Task: estimate the HSE result for a (001)-oriented surface of MgLa₂ in Cmcm (14.3 Å slab).
Answer: calculated band gap 0.0 eV

Task: estimate the r2SCAN with HSE06 band edges result for Sb vacancy in WSb2O6 in P-1 (site 2i at 0.42 0.37 0.33).
Answer: transition level above valence band (+1/-1) 0.96 eV, transition level below conduction band (+1/-1) 1.48 eV, transition level above valence band (-1/-3) 1.22 eV and transition level below conduction band (-1/-3) 1.23 eV

Task: estimate the r²SCAN result for CoFeAlS₄ in P4₁22.
Answer: volume 17 Å³ per atom

Q: What does r2SCAN with HSE06 band edges give for a V_F center in SrSnF₆ in Fm3̄m (at the defect's most favorable μ limit)?
A: The formation energy with Fermi level in mid gap is 0.78 eV.

Q: What does r²SCAN give for Sc₃AuN in C2/c?
A: The electrons per atom (filled shells, Sc 3d) is 1.8, the band centre from the Fermi level (filled shells, Sc 3d) is -2.07 eV, the electrons per atom (filled shells, Au 5d) is 9.5, the band centre from the Fermi level (filled shells, Au 5d) is -4.88 eV, the electrons per atom (filled shells, N 2p) is 4.3 and the band centre from the Fermi level (filled shells, N 2p) is -3.99 eV.

Task: estimate the PBEsol+DMFT result for Mg3NiAu2 in P4/mmm.
Answer: largest lasting moment of a d shell in the paramagnet 0.070 μB, largest instantaneous moment of a d shell 0.838 μB and mass enhancement of the quasiparticles 1.114

Q: What does r²SCAN give for LiGdSeS in R3m?
A: The bulk modulus is 45 GPa.

Q: What does r²SCAN give for Th₂RhB₁₀ in Pbam?
A: The interband ε2 (0.5 eV) is 47, the interband ε2 (0.75 eV) is 26, the interband ε2 (1 eV) is 21, the interband ε2 (1.25 eV) is 20, the interband ε2 (1.5 eV) is 17 and the interband ε2 (2 eV) is 11.

Q: What does HSE give for S on O's site in amorphous HfSiO4 (mean over sites) (remark: this method failed its lab check; a learned potential made the glass)?
A: The effective correlation energy U (charge +1) is -1.19 eV and the effective correlation energy U (charge 0) is 4.28 eV.

Q: What does GGA-PBEsol give for NaHS in Cmcm?
A: The volume is 16 Å³ per atom.

Task: estimate the r²SCAN result for ThCu₄Al₈ in I4/mmm.
Answer: quadrupole coupling size (Cu) 11.1 MHz and highest NQR line (Cu) 6.06 MHz

Task: estimate the HSE result for Li₃PSe₄ (lithium tetraselenophosphate) in P4̄3m.
Answer: lowest optical phonon at the zone centre (negative if imaginary) 62.58 cm⁻¹